Computed values

Formula; Symmetry; Method; Result
tetragonal Zn2PAt; I-42d; PBEsol; unit cell volume (16 atoms) 416.0 Å³
trigonal CdPbI4; P3m1; PBEsol+D3; "unit cell volume 220.0 Å³; number of formula units Z 1; volume per atom 36.67 Å³"
BeGa2GeAs4; I-4; r²SCAN+rVV10; "volume of the unit cell 336.0 Å³; number of formula units Z 2"
ScHf2Ti6N11; Cm; r2SCAN; cell volume V (40 atoms) 442.8 Å³